Formula; Space group; Method; ρλ product along the least favorable axis [×10⁻¹⁶ Ω m²]
MgAu14Zn; P4/mmm; DFT-r2SCAN; 10.7